Calculated properties

1. BaZn$_2$P$_2$O$_8$ in P2$_1$/c, hydrogen interstitial: DD-RSH-CAM transition level above valence band (+1/-1) 6.32 eV, transition level below conduction band (+1/-1) 2.58 eV